First-principles data

## BaBiO2I in Cmcm, no. 63
HSE06+D3 results
conventional cell volume: 477.4 Å³
number of atoms in the cell: 20

## Ga4PN3 in P-43m, no. 215
DFT-PBE results
conventional cell volume: 110.8 Å³
number of formula units Z: 1
volume per atom: 13.85 Å³

## YAgTa2Te6 in P-1, no. 2
r²SCAN+rVV10 results
conventional cell volume: 1669 Å³
number of formula units Z: 6

## La2Rh5PtB4 in Pmmm, no. 47
DFT-r2SCAN results
conventional cell volume (12 atoms): 165.7 Å³

## SiGeO4 in Pnc2
SevenNet-0+D3(BJ) (machine-learned potential) results
conventional cell volume: 101.8 Å³
number of formula units Z: 2
volume per atom: 8.487 Å³

## ZrRu3B in Pm-3m, no. 221
DFT-r2SCAN results
conventional cell volume: 69.10 Å³
number of atoms in the cell: 5
volume per atom: 13.82 Å³

## NiFe in C2/m, no. 12
DFT-PBE results
conventional cell volume: 91.36 Å³
number of atoms in the cell: 8
volume per atom: 11.42 Å³

## FeSe4 in C2/m, no. 12
DFT-r2SCAN results
conventional cell volume: 203.7 Å³
number of formula units Z: 2